DFT results

formula  symmetry  system  theory  computed band-gap energy [eV]
C8H14O4  P1  at 1.5 GPa  HSE06+D3(BJ)  6.74